ThRuHg (Cmcm) was studied in r2SCAN, where its hull distance equals 0.0 meV/atom, its cohesion energy equals 4.71 eV per atom, its DOS at the Fermi level equals 0.45 per eV per atom, its γ_bare equals 3.21 mJ/(mol K²), its density equals 13.08 g/cc and its SOC-corrected formation energy equals -0.504 eV per atom.
intermetallic ScHf5Fe6 (Immm) was studied in r2SCAN, where its hull distance equals 95 meV/atom, its cohesion energy equals 5.42 eV per atom, its DOS at the Fermi level equals 0.19 per eV per atom, its γ_bare equals 5.3 mJ/(mol K²), its density equals 11.63 g/cc and its SOC-corrected formation energy equals -0.110 eV per atom.